First-principles data

r2SCAN meta-GGA gives Zn6Zr2Y (P6/mmm) a spectral extent of optical hyperbolicity of 0.00 eV and an average interband ε₂ between 800 and 2500 nm of 28.
r2SCAN+rVV10 gives a (001)-oriented surface of Nb5S2 (I4/mmm) (S-terminated, with Nb beneath) a work function φ of 4.22 eV.
r2SCAN meta-GGA predicts that Bi6ZrO16P2 (C2) has a maximum Pockels coefficient r_max of 3.78 pm/V, a (n³r)_max of 40.1 pm/V and a highest n³r normalized by the relative permittivity in the field direction of 1.25 pm/V.
r2SCAN meta-GGA gives Ba2Pt3Zn5 (Ibam) a Ba 5d PDOS at EF (states/eV/Ba atom) of 0.47, a Pt 5d PDOS at EF (states/eV/Pt atom) of 0.18 and a Zn 3d PDOS at EF (states/eV/Zn atom) of 0.007.